Simulation summary

Compound; Space group; Method; Remark; Result
CCo3Zn; Pm-3m; HSEsol; other calculations of this phase find no net moment; net magnetisation 3.05 μB per formula unit
HfO6Pb2Ti; R3m; HSE; -; net magnetisation per formula unit 0.00 μB